Computed values

Formula  Symmetry  Functional  Result
Sc$_{6}$RuZn$_{5}$  Cmmm, orthorhombic  r²SCAN  product of resistivity and electron mean free path along the least favourable axis 17.2 ×10⁻¹⁶ Ω m²
ZrPdCuAl  P6$_{3}$mc, hexagonal  r²SCAN  formation enthalpy -0.61 eV/atom